r²SCAN gives langasite-type Ba3Ga2Ge4O14 (at 600 K) a lattice thermal conductivity within one 100 nm grain (a) of 1.6 W/(m K), a lattice thermal conductivity within one 100 nm grain (b) of 1.6 W/(m K) and a lattice thermal conductivity within one 100 nm grain (c) of 2.1 W/(m K).